DFT results

Within r²SCAN+U, Mn5Ti3Ge2O20 (space group P2/m, #10) is found to have a unit cell volume (30 atoms) of 288.6 Å³.

the Hf-Ti-Co-Li compound HfTi5Co4Li6 (space group Amm2, #38) was studied in DFT (PBEsol), where its unit cell volume equals 465.6 Å³, its number of formula units Z equals 2 and its volume per atom equals 14.55 Å³.

yttrium tungsten oxide (Y6WO12) (space group R-3, #148) was studied in r2SCAN meta-GGA, where its unit cell volume (hexagonal axes) equals 769.5 Å³ and its number of atoms in the cell equals 57.

Within DFT (PBEsol), iron sulfide (FeS) (space group Fm-3m, #225) (remark: not the ground state) is found to have a unit cell volume of 106.1 Å³ and a number of formula units Z of 4.

Within r2SCAN meta-GGA, the Sc-Ir-Al compound Sc4Ir2Al (space group R-3m, #166) is found to have a unit cell volume (hexagonal axes, Z = 3) of 403.8 Å³.

Within mBEEF, Zr3HfTi2Ge2P (space group Amm2) is found to have a unit cell volume of 320.2 Å³ and a number of atoms in the cell of 18.

NbRuIr (space group P63/mmc) was studied in DFT (PBEsol), where its unit cell volume equals 90.54 Å³ and its number of formula units Z equals 2.

niobium boride (Nb2B) (space group P-3m1, #164) was studied in DFT (PBE), where its unit cell volume (3 atoms) equals 44.64 Å³ and its volume per atom equals 14.88 Å³.

Within PBE+D3(BJ), palladium sulfide (PdS2) (space group P63/mmc, #194) is found to have a unit cell volume (6 atoms) of 120.9 Å³.

the Y-Ni-Ga compound YNi2Ga5 (space group Immm, #71) was studied in r2SCAN meta-GGA, where its unit cell volume (Z = 2) equals 255.4 Å³.

Within r²SCAN+U, chromium jarosite (KCr3(SO4)2(OH)6) is found to have a unit cell volume (hexagonal axes, Z = 3) of 780.8 Å³.

titanium rhodium germanide (TiRh2Ge) (space group I4/mmm, #139) was studied in SevenNet-0 (machine-learned potential), where its unit cell volume equals 116.4 Å³ and its number of formula units Z equals 2.